DFT results

When hole transport in CdZn2S3 (Cc) is calculated with HSE06+SOC, the thermopower at 900 K for a doping level of 1e+18 cm⁻³ is 734 uV/K, the thermopower at 900 K for a doping level of 1e+19 cm⁻³ is 535 uV/K, the thermopower at 900 K for a doping level of 1e+20 cm⁻³ is 339 uV/K and the thermopower at 900 K for a doping level of 1e+21 cm⁻³ is 155 uV/K.
We ran r2SCAN+SOC on electrons in AgZn3GaS5 (P1) and found that its thermopower at 900 K for a doping level of 1e+18 cm⁻³ is -433 uV/K, its thermopower at 900 K for a doping level of 1e+19 cm⁻³ is -241 uV/K and its thermopower at 900 K for a doping level of 1e+20 cm⁻³ is -89 uV/K.
When hole transport in CuIrSiS4 (Imma) is calculated with HSE06+SOC, the thermopower at 900 K for a doping level of 1e+18 cm⁻³ is 807 uV/K, the thermopower at 900 K for a doping level of 1e+19 cm⁻³ is 609 uV/K, the thermopower at 900 K for a doping level of 1e+20 cm⁻³ is 411 uV/K and the thermopower at 900 K for a doping level of 1e+21 cm⁻³ is 215 uV/K.
We ran HSE06+SOC on holes in RbBe2F5 (C2) (remark: The holes are so heavy that they may hop rather than move in bands, which the calculation assumes) and found that its thermopower at 900 K for a doping level of 1e+18 cm⁻³ is 915 uV/K, its thermopower at 900 K for a doping level of 1e+19 cm⁻³ is 717 uV/K, its thermopower at 900 K for a doping level of 1e+20 cm⁻³ is 518 uV/K and its thermopower at 900 K for a doping level of 1e+21 cm⁻³ is 320 uV/K.
When hole transport in Cs2NaYCl6 (Fm-3m) is calculated with HSE06+SOC, the thermopower at 900 K for a doping level of 1e+18 cm⁻³ is 827 uV/K, the thermopower at 900 K for a doping level of 1e+19 cm⁻³ is 629 uV/K, the thermopower at 900 K for a doping level of 1e+20 cm⁻³ is 430 uV/K and the thermopower at 900 K for a doping level of 1e+21 cm⁻³ is 233 uV/K.
We ran HSE06+SOC on electron transport in ScPS4 (P-1) and found that its thermopower at 900 K for a doping level of 1e+18 cm⁻³ is -692 uV/K, its thermopower at 900 K for a doping level of 1e+19 cm⁻³ is -494 uV/K, its thermopower at 900 K for a doping level of 1e+20 cm⁻³ is -297 uV/K and its thermopower at 900 K for a doping level of 1e+21 cm⁻³ is -112 uV/K.
When hole transport in BaY6Si3B6O24F2 (P3m1) is calculated with HSE06+SOC (remark: The holes are so heavy that they may hop rather than move in bands, which the calculation assumes), the thermopower at 900 K for a doping level of 1e+18 cm⁻³ is 869 uV/K, the thermopower at 900 K for a doping level of 1e+19 cm⁻³ is 671 uV/K, the thermopower at 900 K for a doping level of 1e+20 cm⁻³ is 472 uV/K and the thermopower at 900 K for a doping level of 1e+21 cm⁻³ is 273 uV/K.
We ran HSE06+SOC on hole transport in δ-BiB3O6 and found that its thermopower at 900 K for a doping level of 1e+18 cm⁻³ is 807 uV/K, its thermopower at 900 K for a doping level of 1e+19 cm⁻³ is 609 uV/K, its thermopower at 900 K for a doping level of 1e+20 cm⁻³ is 411 uV/K and its thermopower at 900 K for a doping level of 1e+21 cm⁻³ is 215 uV/K.
When hole transport in BaGeOF4 (Pbcm) is calculated with HSE06+SOC, the thermopower at 900 K for a doping level of 1e+18 cm⁻³ is 764 uV/K, the thermopower at 900 K for a doping level of 1e+19 cm⁻³ is 566 uV/K, the thermopower at 900 K for a doping level of 1e+20 cm⁻³ is 366 uV/K and the thermopower at 900 K for a doping level of 1e+21 cm⁻³ is 160 uV/K.
We ran r2SCAN+SOC on electrons in Na5Zr2F13 (C2/m) (remark: The electrons are so heavy that they may hop rather than move in bands, which the calculation assumes) and found that its thermopower at 900 K for a doping level of 1e+18 cm⁻³ is -806 uV/K, its thermopower at 900 K for a doping level of 1e+19 cm⁻³ is -608 uV/K, its thermopower at 900 K for a doping level of 1e+20 cm⁻³ is -409 uV/K and its thermopower at 900 K for a doping level of 1e+21 cm⁻³ is -209 uV/K.
We ran HSE06+SOC on hole transport in CaBiCuS3 (P21/m) and found that its thermopower at 900 K for a doping level of 1e+18 cm⁻³ is 644 uV/K, its thermopower at 900 K for a doping level of 1e+19 cm⁻³ is 499 uV/K, its thermopower at 900 K for a doping level of 1e+20 cm⁻³ is 300 uV/K and its thermopower at 900 K for a doping level of 1e+21 cm⁻³ is 100 uV/K.
We ran r2SCAN+SOC on electron transport in BaSrOTe (P4/nmm) and found that its thermopower at 900 K for a doping level of 1e+18 cm⁻³ is -534 uV/K, its thermopower at 900 K for a doping level of 1e+19 cm⁻³ is -337 uV/K and its thermopower at 900 K for a doping level of 1e+20 cm⁻³ is -154 uV/K.
When hole transport in BeCdSn2P4 (I-4) is calculated with r2SCAN+SOC, the thermopower at 900 K for a doping level of 1e+18 cm⁻³ is 657 uV/K, the thermopower at 900 K for a doping level of 1e+19 cm⁻³ is 467 uV/K, the thermopower at 900 K for a doping level of 1e+20 cm⁻³ is 278 uV/K and the thermopower at 900 K for a doping level of 1e+21 cm⁻³ is 125 uV/K.
We ran r2SCAN+SOC on hole transport in CaAl2Si2 (P-3m1) (remark: The undoped crystal's own electrons and holes change the coefficient by 10 μV/K or more up to 10²⁰ per cm³ at 300 K, up to 10²⁰ at 600 K and up to 10²¹ at 900 K, and the second set's often at heavier doping and lower temperature too. Those values, of which some even have their sign reversed, hang on the overlap, and on giving electrons and holes the same relaxation time. r2SCAN can close a real gap. HSE06 gives these bands no gap) and found that its thermopower at 900 K for a doping level of 1e+18 cm⁻³ is -40 uV/K, its thermopower at 900 K for a doping level of 1e+19 cm⁻³ is -39 uV/K, its thermopower at 900 K for a doping level of 1e+20 cm⁻³ is -27 uV/K and its thermopower at 900 K for a doping level of 1e+21 cm⁻³ is 56 uV/K.
We ran r2SCAN+SOC on hole transport in InSb2S4Cl (C2/m) and found that its thermopower at 900 K for a doping level of 1e+18 cm⁻³ is 764 uV/K, its thermopower at 900 K for a doping level of 1e+19 cm⁻³ is 566 uV/K, its thermopower at 900 K for a doping level of 1e+20 cm⁻³ is 369 uV/K and its thermopower at 900 K for a doping level of 1e+21 cm⁻³ is 187 uV/K.